First-principles data

With r²SCAN+rVV10 with HSE06 band edges, we obtain for Li on Mg's site in MgCdTeSe [R3m] an acceptor ionization energy (0/-) of 0.11 eV and an Ec − ε(0/-) of 1.72 eV. With r²SCAN with HSE06 band edges, we obtain for a S interstitial (Sᵢ) in SrB₂S₄ [P2₁/c] (remark: further charges may be stable) an ε(2+/0) − Ev of 0.06 eV, an Ec − ε(2+/0) of 3.77 eV, an ε(0/2-) − Ev of 2.99 eV and an Ec − ε(0/2-) of 0.84 eV. Calculations on a missing Si atom (V_Si) in chalcopyrite MgSiAs₂ with r²SCAN with HSE06 band edges (remark: further charges may be stable) yield an ε(2+/+) − Ev of 0.45 eV, an Ec − ε(2+/+) of 1.36 eV, an ε(+/0) − Ev of 0.58 eV and a donor ionization energy (+/0) of 1.23 eV. With HSE06 hybrid DFT, we obtain for a C substitutional on O (C_O) in RbTmO₂ [R3̄m] (remark: further charges may be stable; 4f levels left out) an ε(4+/0) − Ev of 2.32 eV, an Ec − ε(4+/0) of 2.84 eV, an acceptor ionization energy (0/-) of 3.50 eV, an Ec − ε(0/-) of 1.66 eV, an ε(-/2-) − Ev of 4.23 eV and an Ec − ε(-/2-) of 0.93 eV. With r²SCAN with HSE06 band edges, we obtain for interstitial H in PdSO4 [C2/c] an ε(+/0) − Ev of 1.96 eV, a donor ionization energy (+/0) of 1.20 eV, an acceptor ionization energy (0/-) of 2.68 eV and an Ec − ε(0/-) of 0.47 eV. With DD-RSH-CAM, we obtain for interstitial Bi in rhombohedral Bi2Se3 [R-3m] (remark: further charges may be stable) an ε(3+/2+) − Ev of 0.68 eV, an Ec − ε(3+/2+) of 0.01 eV, an ε(2+/+) − Ev of 0.69 eV, an Ec − ε(2+/+) of 0.00 eV, an ε(+/0) − Ev of 0.69 eV and a donor ionization energy (+/0) of 0.00 eV. Calculations on a Si substitutional on Ga (Si_Ga) in Cu₃GaAl₂Se₆ [C2] with r²SCAN with HSE06 band edges (remark: further charges may be stable) yield an ε(+/-) − Ev of 1.69 eV and an Ec − ε(+/-) of 0.23 eV. Calculations on interstitial Sc in Sr3Sc2O6 [I4/mmm] with HSE06 hybrid DFT yield an ε(3+/2+) − Ev of 2.99 eV and an Ec − ε(3+/2+) of 1.05 eV. With HSE06 hybrid DFT, we obtain for N on S's site in Cu3PSe2S2 [Pmn21] an acceptor ionization energy (0/-) of 0.06 eV and an Ec − ε(0/-) of 1.51 eV. With HSE06 hybrid DFT, we obtain for a N substitutional on Te (N_Te) in ordered Hg₀.₅Zn₀.₅Te [P4̄m2] an acceptor ionization energy (0/-) of 0.02 eV and an Ec − ε(0/-) of 0.95 eV. With HSE06 hybrid DFT, we obtain for a C substitutional on O (C_O) in BaSb₂O₆ [P3̄1m] (remark: further charges may be stable) an ε(4+/2+) − Ev of 1.05 eV, an Ec − ε(4+/2+) of 3.78 eV, an ε(2+/0) − Ev of 3.12 eV, an Ec − ε(2+/0) of 1.71 eV, an acceptor ionization energy (0/-) of 4.13 eV and an Ec − ε(0/-) of 0.70 eV. With r2SCAN meta-GGA, we obtain for Ca on Al's site next to a vacancy of Al in wurtzite AlN [P63mc] (remark: Ca_Al–v_Al(-4) may not be converged; Ca_Al–v_Al can rearrange into a lower defect) an ε(3-/4-) − Ev of 2.73 eV. With r2SCAN meta-GGA, we obtain for interstitial Ru in amorphous InGaZnO4 (mean over sites) (remark: the same calculation in HSE06 failed its lab check; a learned potential made the glass; only 3 of 6 sites gave a value) an ε(+/0) − Ev of 2.08 eV and an ε(2+/0) − Ev of 2.13 eV. Calculations on a missing Y atom (V_Y) in Y₃BiSe₆ [P2₁/m] (site 2e at 0.34 0.25 0.92) with r²SCAN+rVV10 with HSE06 band edges (remark: further charges may be stable) yield an ε(3+/+) − Ev of 0.40 eV, an Ec − ε(3+/+) of 1.75 eV, an ε(+/3-) − Ev of 0.69 eV and an Ec − ε(+/3-) of 1.46 eV. With HSE06 hybrid DFT, we obtain for a Sr substitutional on Ag (Sr_Ag) in AgCu₂SbS₄ [I4̄2m] an ε(+/0) − Ev of 0.71 eV and a donor ionization energy (+/0) of 0.00 eV. With r²SCAN+rVV10 with HSE06 band edges, we obtain for an In substitutional on Sn (In_Sn) in alpha-SnS [Pnma] an ε(+/0) − Ev of 0.14 eV, a donor ionization energy (+/0) of 1.04 eV, an acceptor ionization energy (0/-) of 0.32 eV and an Ec − ε(0/-) of 0.86 eV. Calculations on a H interstitial (Hᵢ) in SrSi₇P₁₀ [P1] with r²SCAN with HSE06 band edges yield an ε(+/0) − Ev of 1.34 eV and a donor ionization energy (+/0) of 0.02 eV. With DD-RSH-CAM, we obtain for a N substitutional on O (N_O) in Sr₃(BO₃)P [P6₃/mmc] (remark: further charges may be stable) an acceptor ionization energy (0/-) of 1.21 eV and an Ec − ε(0/-) of 2.36 eV. With r²SCAN+rVV10 with HSE06 band edges, we obtain for a missing Te atom (V_Te) in ordered Mg₀.₂₅Cd₀.₇₅Te [Amm2] (site 2b at 0.5 0 0.62) (remark: further charges may be stable) an ε(2+/0) − Ev of 0.92 eV and an Ec − ε(2+/0) of 1.00 eV. Calculations on a missing Be atom (V_Be) in antifluorite Be₂C with r²SCAN with HSE06 band edges yield an acceptor ionization energy (0/-) of 0.05 eV, an Ec − ε(0/-) of 1.86 eV, an ε(-/2-) − Ev of 0.19 eV and an Ec − ε(-/2-) of 1.72 eV. Calculations on an In interstitial (Inᵢ) in In₂AlAs₃ [I4̄m2] with r²SCAN+rVV10 with HSE06 band edges yield an ε(+/0) − Ev of 1.11 eV and a donor ionization energy (+/0) of 0.01 eV. Calculations on a missing Ge atom (V_Ge) in ZnBeGe₂N₄ [I4̄] (site 2d at 0 0.5 0.75) with r²SCAN with HSE06 band edges (remark: further charges may be stable) yield an ε(+/0) − Ev of 1.78 eV, a donor ionization energy (+/0) of 2.05 eV, an acceptor ionization energy (0/-) of 2.00 eV, an Ec − ε(0/-) of 1.83 eV, an ε(-/2-) − Ev of 2.45 eV and an Ec − ε(-/2-) of 1.38 eV. With HSE06 hybrid DFT, we obtain for S vacancy in MoSeS [P-3m1] an acceptor ionization energy (0/-) of 0.92 eV and an Ec − ε(0/-) of 0.35 eV. Calculations on a missing Si atom (V_Si) in benitoite-type BaSi₄O₉ (site 6k at 0.45 0.03 0.25) with HSE06 hybrid DFT yield an ε(2-/4-) − Ev of 3.58 eV and an Ec − ε(2-/4-) of 2.61 eV. Calculations on interstitial As in TiAs2O7 [C2/c] with DD-RSH-CAM yield an ε(5+/3+) − Ev of 2.30 eV, an Ec − ε(5+/3+) of 4.14 eV, an ε(3+/+) − Ev of 4.41 eV and an Ec − ε(3+/+) of 2.04 eV. Calculations on a missing Bi atom (V_Bi) in BiRuSe [P2₁/c] with HSE06 hybrid DFT (remark: further charges may be stable) yield an acceptor ionization energy (0/-) of 0.44 eV, an Ec − ε(0/-) of 0.50 eV, an ε(-/2-) − Ev of 0.83 eV and an Ec − ε(-/2-) of 0.11 eV. With HSE06 hybrid DFT, we obtain for Ag vacancy in LaAgOS [P4/nmm] (remark: The perfect crystal gains by a distortion that a defect or a carrier set off in another calculation, so it is probably unstable at 0 K, and these numbers are for the undistorted form) an acceptor ionization energy (0/-) of 0.02 eV and an Ec − ε(0/-) of 2.35 eV. With HSE06 hybrid DFT, we obtain for N on Se's site in RbBSe3 [P21/c] (site 4e at 0.04 0.69 0.86) an ε(+/0) − Ev of 0.07 eV, a donor ionization energy (+/0) of 2.43 eV, an acceptor ionization energy (0/-) of 0.88 eV and an Ec − ε(0/-) of 1.62 eV. Calculations on Bi vacancy in Ba2Bi2O5 [P21/c] with r²SCAN with HSE06 band edges yield an acceptor ionization energy (0/-) of 1.08 eV, an Ec − ε(0/-) of 1.85 eV, an ε(2-/3-) − Ev of 1.53 eV and an Ec − ε(2-/3-) of 1.41 eV. Calculations on Dy on Cu's site in CuGa2AsSe2 [I-4m2] with r²SCAN with HSE06 band edges (remark: further charges may be stable; 4f levels left out) yield an ε(2+/+) − Ev of 0.85 eV, an Ec − ε(2+/+) of 0.03 eV, an ε(+/0) − Ev of 0.88 eV and a donor ionization energy (+/0) of 0.01 eV. With DD-RSH-CAM, we obtain for a H interstitial (Hᵢ) in Sr₃AlP₃ [Cmce] an ε(+/-) − Ev of 1.57 eV and an Ec − ε(+/-) of 0.44 eV. Calculations on a Sr substitutional on K (Sr_K) in scheelite-type KTcO₄ with r²SCAN with HSE06 band edges (remark: further charges may be stable; Its formation energy is below zero at every Fermi level, so either the crystal takes up this defect in bulk, or a competing phase that would limit it isn't listed) yield an ε(+/0) − Ev of 3.31 eV and a donor ionization energy (+/0) of 1.46 eV.